Calculated properties

Q: What does r2SCAN+rVV10 shifted to the HSE06 gap give for monoclinic RbTl2NbBr8 [P2/m, #10]?
A: The computed absorption edge offset above Eg is 0.10 eV, the threshold energy for direct absorption of 10 per micrometer is 1.38 eV and the ideal solar cell efficiency η (thickness L = 0.5 μm, direct absorption) is 29.8 %.

Task: estimate the r2SCAN+rVV10 shifted to the HSE06 gap result for orthorhombic InAsSe [Pnma, #62].
Answer: computed absorption edge offset above Eg 0.06 eV, threshold energy for direct absorption of 10 per micrometer 2.39 eV, direct optical absorption coefficient α at λ = 589 nm 7.4 per μm and ideal solar cell efficiency η (thickness L = 0.5 μm, direct absorption) 30.1 %

Q: What does r2SCAN+rVV10 shifted to the HSE06 gap give for hexagonal TlYSe2 [P6_3/mmc, #194]?
A: The computed absorption edge offset above Eg is 1.40 eV, the threshold energy for direct absorption of 10 per micrometer is 3.56 eV, the direct optical absorption coefficient α at λ = 589 nm is 0.00 per μm and the ideal solar cell efficiency η (thickness L = 0.5 μm, direct absorption) is 1.8 %.

Q: What does r2SCAN shifted to the HSE06 gap give for tetragonal Sc2O2Se [I4/mmm, #139]?
A: The computed absorption edge offset above Eg is 1.18 eV, the threshold energy for direct absorption of 10 per micrometer is 3.34 eV, the direct optical absorption coefficient α at λ = 589 nm is 0.00 per μm and the ideal solar cell efficiency η (thickness L = 0.5 μm, direct absorption) is 2.0 %.

Task: estimate the r2SCAN+rVV10 shifted to the HSE06 gap result for Na2TlCl5 [Cmcm].
Answer: computed absorption edge offset above Eg 0.09 eV, threshold energy for direct absorption of 10 per micrometer 3.54 eV, direct optical absorption coefficient α at λ = 589 nm 0.00 per μm and ideal solar cell efficiency η (thickness L = 0.5 μm, direct absorption) 7.8 %

Task: estimate the r2SCAN shifted to the HSE06 gap result for monoclinic TlRuV2O8 [C2/m, #12].
Answer: computed absorption edge offset above Eg 0.04 eV, threshold energy for direct absorption of 10 per micrometer 2.43 eV, direct optical absorption coefficient α at λ = 589 nm 1.7 per μm and ideal solar cell efficiency η (thickness L = 0.5 μm, direct absorption) 21.7 %

Q: What does r2SCAN+rVV10 shifted to the HSE06 gap give for monoclinic CaGeS2 [P2_1/m, #11]?
A: The computed absorption edge offset above Eg is 0.01 eV, the threshold energy for direct absorption of 10 per micrometer is 1.60 eV, the direct optical absorption coefficient α at λ = 589 nm is 9.1 per μm and the ideal solar cell efficiency η (thickness L = 0.5 μm, direct absorption) is 31.6 %.

Q: What does r2SCAN shifted to the HSE06 gap give for orthorhombic MgNb2O4 [Pbcm, #57]?
A: The computed absorption edge offset above Eg is 0.40 eV, the threshold energy for direct absorption of 10 per micrometer is 2.66 eV, the direct optical absorption coefficient α at λ = 589 nm is 0.00 per μm and the ideal solar cell efficiency η (thickness L = 0.5 μm, direct absorption) is 11.7 %.

Task: estimate the r2SCAN+rVV10 shifted to the HSE06 gap result for trigonal HgP2 [P-3m1, #164].
Answer: computed absorption edge offset above Eg 0.50 eV, threshold energy for direct absorption of 10 per micrometer 1.08 eV, direct optical absorption coefficient α at λ = 589 nm 32 per μm and ideal solar cell efficiency η (thickness L = 0.5 μm, direct absorption) 0.4 %

Q: What does r2SCAN+U shifted to the HSE06 gap give for orthorhombic YScCr2O8 [F222, #22]?
A: The computed absorption edge offset above Eg is 0.42 eV, the threshold energy for direct absorption of 10 per micrometer is 2.19 eV, the direct optical absorption coefficient α at λ = 589 nm is 0.00 per μm and the ideal solar cell efficiency η (thickness L = 0.5 μm, direct absorption) is 10.9 %.

Task: estimate the r2SCAN shifted to the HSE06 gap result for Ag2MgO4 [I41/a].
Answer: computed absorption edge offset above Eg 0.19 eV, threshold energy for direct absorption of 10 per micrometer 2.78 eV, direct optical absorption coefficient α at λ = 589 nm 0.00 per μm and ideal solar cell efficiency η (thickness L = 0.5 μm, direct absorption) 11.2 %

Task: estimate the r2SCAN+U shifted to the HSE06 gap result for orthorhombic Sr2YMn2GaO7 [Ima2, #46].
Answer: computed absorption edge offset above Eg 1.39 eV, threshold energy for direct absorption of 10 per micrometer 4.79 eV, direct optical absorption coefficient α at λ = 589 nm 0.00 per μm and ideal solar cell efficiency η (thickness L = 0.5 μm, direct absorption) 2.6 %

Task: estimate the r2SCAN shifted to the HSE06 gap result for Li3HoEr2Se6 [C2/m] (remark: 4f levels left out).
Answer: computed absorption edge offset above Eg 1.19 eV, threshold energy for direct absorption of 10 per micrometer 3.66 eV, direct optical absorption coefficient α at λ = 589 nm 0.00 per μm and ideal solar cell efficiency η (thickness L = 0.5 μm, direct absorption) 0.6 %

Task: estimate the r2SCAN+rVV10 shifted to the HSE06 gap result for monoclinic Cs2PuI4Cl2 [C2/m, #12].
Answer: computed absorption edge offset above Eg 0.28 eV, threshold energy for direct absorption of 10 per micrometer 2.27 eV, direct optical absorption coefficient α at λ = 589 nm 4.9 per μm and ideal solar cell efficiency η (thickness L = 0.5 μm, direct absorption) 22.5 %

Q: What does r2SCAN shifted to the HSE06 gap + SOC give for MgHgTe2 [R3m]?
A: The computed absorption edge offset above Eg is 0.00 eV, the threshold energy for direct absorption of 10 per micrometer is 1.96 eV, the direct optical absorption coefficient α at λ = 589 nm is 10 per μm and the ideal solar cell efficiency η (thickness L = 0.5 μm, direct absorption) is 24.2 %.

Q: What does r2SCAN shifted to the HSE06 gap give for orthorhombic Sc2NpPuO8 [Cmmm, #65]?
A: The computed absorption edge offset above Eg is 0.23 eV, the threshold energy for direct absorption of 10 per micrometer is 3.15 eV, the direct optical absorption coefficient α at λ = 589 nm is 0.00 per μm and the ideal solar cell efficiency η (thickness L = 0.5 μm, direct absorption) is 4.6 %.